Simulation summary

Compound, Symmetry, Functional, "Computed E_g,dir − E_g (G0W0, no excitonic effects) [eV]"
CaBe(CO3)2, C2221, G0W0 from r2SCAN, 0.14